First-principles data

compound & space group & theory & remark & polycrystalline transverse sound velocity [km/s] & Debye temperature derived from elastic moduli [K] \\
\hline
ordered Sr$_{2}$GaSi$_{0.5}$Ge$_{0.5}$N & Pm & DFT (PBEsol) & - & 2.759 & 321.8 \\
Pt$_{6}$IrFe & I4/mmm & DFT (PBEsol) & - & 2.313 & 316.4 \\
ordered Mg$_{0.25}$Zn$_{0.75}$Se$_{0.5}$Te$_{0.5}$ & Pm & DFT (PBEsol) & - & 2.075 & 233.0 \\
ordered Na$_{0.25}$Li$_{0.75}$O & C2/m & SevenNet-l3i5 (machine-learned potential) & - & 3.518 & 536.0 \\
Na2ZrSO6 & R-3 & DFT (PBEsol) & doubtful & 4.325 & 662.9 \\
Sc$_{4}$Gd & I4/mmm & DFT (PBEsol) & not the ground state & 2.283 & 260.1 \\
Cs$_{2}$BrClF$_{4}$ & P2/m & PET-MAD-S 1.6 (machine-learned potential) & - & 1.372 & 151.5 \\
In$_{2}$CaTe$_{4}$ & Cccm & DFT (PBEsol) & - & 1.578 & 163.5 \\
Ga$_{4}$Co$_{5}$Ge & P4/mmm & DFT (PBEsol) & - & 2.604 & 385.7 \\
Sn$_{2}$SrTe$_{3}$ & Pmc2$_{1}$ & DFT (PBEsol) & - & 1.735 & 180.2 \\
InLaSe$_{2}$ & Pmn2$_{1}$ & HISS & - & 2.260 & 249.7 \\
V2Pd5Pt & I4/mmm & SevenNet-0 (machine-learned potential) & - & 2.250 & 305.9 \\